[PBE] Cd2AlNbS6 [#146]: cell volume V (hexagonal axes, 30 atoms) = 649.0 Å³
[PBEsol] LaCuGe2 [#166]: unit-cell volume (hexagonal axes) = 236.2 Å³, number of atoms in the cell = 12
[HSE06] MgHg2Te3 [#9]: unit cell volume (Z = 4) = 835.4 Å³
[r²SCAN+rVV10] FePSe [#31]: conventional cell volume (Z = 2) = 88.38 Å³
[PBEsol] SrRuO3 [P21/m]: unit cell volume (Z = 2) = 123.0 Å³
[r2SCAN] W2Ru3Ni [#1]: unit cell volume = 83.72 Å³, number of formula units Z = 1, volume per atom = 13.95 Å³
[rev-vdW-DF2] cubic scandium trifluoride: cell volume V = 66.12 Å³, number of atoms in the cell = 4
[SevenNet-0 (machine-learned potential)] Mg2Ir3Sb [#164]: cell volume (Z = 1) = 96.10 Å³, volume per atom = 16.02 Å³
[r²SCAN+rVV10] sulvanite-type copper tantalum selenide: unit cell volume (Z = 1) = 176.9 Å³
[r2SCAN] Au4ZnIn [#74]: unit-cell volume = 433.9 Å³, number of formula units Z = 4
[r2SCAN] Na3NbO8 [I-42m]: cell volume = 291.9 Å³, number of atoms in the cell = 24, volume per atom = 12.16 Å³
[r²SCAN+rVV10] Cs3Cm2Br9 [#164]: cell volume (14 atoms) = 527.0 Å³, volume per atom = 37.64 Å³
[PBE] Si2GeN4 [I-42d]: volume of the conventional unit cell (Z = 4) = 289.5 Å³, volume per atom = 10.34 Å³
[rVV10] BaCaPb [#129]: volume of the unit cell = 241.2 Å³, number of formula units Z = 2
[PET-OMat-S (machine-learned potential)] Ti2Pd3 [#12]: unit cell volume = 155.8 Å³, number of atoms in the cell = 10
[PBEsol] Zr2CN [#123]: unit cell volume (Z = 1) = 49.02 Å³